Simulation summary

With DFT-r2SCAN, we obtain for Sr3CaRh [Ima2] a Drude plasma frequency of 2.37 eV, a √⟨v_F²⟩ of 3.88 ×10⁵ m/s, an electrical resistivity times electron MFP of 35.2 ×10⁻¹⁶ Ω m², a smallest principal plasma frequency of 2.33 eV, an ω_p,max of 2.44 eV and a resistivity × MFP along the best axis of 33.3 ×10⁻¹⁶ Ω m².

Calculations on the barium lanthanum selenide Ba3LaSe4 [Cmmm] with r2SCAN+rVV10 yield a Drude plasma frequency of 2.92 eV, a √⟨v_F²⟩ of 6.15 ×10⁵ m/s, an electrical resistivity times electron MFP of 35.6 ×10⁻¹⁶ Ω m², a smallest principal plasma frequency of 2.77 eV, an ω_p,max of 3.00 eV and a resistivity × MFP along the best axis of 33.3 ×10⁻¹⁶ Ω m².

With r2SCAN+U, we obtain for the cesium nickel fluoride CsNi2F6 [Fd-3m] a Drude plasma frequency of 1.66 eV, a √⟨v_F²⟩ of 3.03 ×10⁵ m/s, an electrical resistivity times electron MFP of 59.8 ×10⁻¹⁶ Ω m² and a current spin polarisation P of 100 %.

With DFT-r2SCAN, we obtain for the barium lanthanum copper oxide Ba2LaCu3O7 [P4mm] a Drude plasma frequency of 1.53 eV, a √⟨v_F²⟩ of 3.60 ×10⁵ m/s, an electrical resistivity times electron MFP of 79.0 ×10⁻¹⁶ Ω m², a smallest principal plasma frequency of 0.04 eV, an ω_p,max of 1.87 eV and a resistivity × MFP along the best axis of 52.7 ×10⁻¹⁶ Ω m².

Calculations on Ba12SrPd7 intermetallic [R-3] with DFT-r2SCAN yield a Drude plasma frequency of 1.24 eV, a √⟨v_F²⟩ of 2.58 ×10⁵ m/s, an electrical resistivity times electron MFP of 92.5 ×10⁻¹⁶ Ω m², a smallest principal plasma frequency of 1.12 eV, an ω_p,max of 1.29 eV and a resistivity × MFP along the best axis of 86.0 ×10⁻¹⁶ Ω m².

With DFT-r2SCAN, we obtain for Ba4Sr5Zn2 intermetallic [P2/m] a Drude plasma frequency of 1.26 eV, a √⟨v_F²⟩ of 2.24 ×10⁵ m/s, an electrical resistivity times electron MFP of 75.3 ×10⁻¹⁶ Ω m², a smallest principal plasma frequency of 0.81 eV, an ω_p,max of 1.55 eV and a resistivity × MFP along the best axis of 52.8 ×10⁻¹⁶ Ω m².

With DFT-r2SCAN, we obtain for ThAu [Cmcm] a Drude plasma frequency of 3.90 eV, a √⟨v_F²⟩ of 4.37 ×10⁵ m/s, an electrical resistivity times electron MFP of 15.9 ×10⁻¹⁶ Ω m², a smallest principal plasma frequency of 3.13 eV, an ω_p,max of 4.36 eV and a resistivity × MFP along the best axis of 13.3 ×10⁻¹⁶ Ω m².

Calculations on TaRuRhPt intermetallic [Pmmm] with DFT-r2SCAN yield a Drude plasma frequency of 5.26 eV, a √⟨v_F²⟩ of 6.03 ×10⁵ m/s, an electrical resistivity times electron MFP of 11.3 ×10⁻¹⁶ Ω m², a smallest principal plasma frequency of 4.81 eV, an ω_p,max of 5.86 eV and a resistivity × MFP along the best axis of 9.09 ×10⁻¹⁶ Ω m².

With DFT-r2SCAN, we obtain for ScAu3Al7 intermetallic [R-3c] a Drude plasma frequency of 3.52 eV, a √⟨v_F²⟩ of 6.50 ×10⁵ m/s, an electrical resistivity times electron MFP of 27.2 ×10⁻¹⁶ Ω m², a smallest principal plasma frequency of 2.29 eV, an ω_p,max of 3.99 eV and a resistivity × MFP along the best axis of 21.9 ×10⁻¹⁶ Ω m².

With DFT-r2SCAN, we obtain for the lanthanum platinum gallium germanide La2Pt4Ga3Ge [P-4m2] a Drude plasma frequency of 4.22 eV, a √⟨v_F²⟩ of 5.23 ×10⁵ m/s, an electrical resistivity times electron MFP of 14.8 ×10⁻¹⁶ Ω m², a smallest principal plasma frequency of 2.56 eV, an ω_p,max of 4.85 eV and a resistivity × MFP along the best axis of 11.2 ×10⁻¹⁶ Ω m².

With DFT-r2SCAN, we obtain for the scandium molybdenum gallium carbide Sc2Mo4Ga3C3 [C2/c] a Drude plasma frequency of 2.29 eV, a √⟨v_F²⟩ of 2.50 ×10⁵ m/s, an electrical resistivity times electron MFP of 24.9 ×10⁻¹⁶ Ω m², a smallest principal plasma frequency of 2.13 eV, an ω_p,max of 2.53 eV and a resistivity × MFP along the best axis of 20.4 ×10⁻¹⁶ Ω m².

Calculations on Sc5Ir6In [Immm] with DFT-r2SCAN yield a Drude plasma frequency of 2.09 eV, a √⟨v_F²⟩ of 5.07 ×10⁵ m/s, an electrical resistivity times electron MFP of 62.1 ×10⁻¹⁶ Ω m², a smallest principal plasma frequency of 1.92 eV, an ω_p,max of 2.19 eV and a resistivity × MFP along the best axis of 60.0 ×10⁻¹⁶ Ω m².